First-principles data

PET-MAD-S 1.6 (machine-learned potential) predicts that CsNa2PO4 [I-42m] has a volume of the conventional unit cell of 248.2 Å³, a number of formula units Z of 2 and a volume per atom of 15.51 Å³. r2SCAN gives NiSiP4 [P2_1/c, monoclinic] a volume of the conventional unit cell of 174.4 Å³ and a number of formula units Z of 2. PBE gives ZrRu3Si2Ge2 [Pm, monoclinic] a volume of the conventional unit cell (8 atoms) of 128.1 Å³. r2SCAN+rVV10 gives cesium hexachlorocerate(IV) (Cs2CeCl6) [P-3m1, trigonal] a volume of the conventional unit cell of 285.4 Å³, a number of formula units Z of 1 and a volume per atom of 31.71 Å³.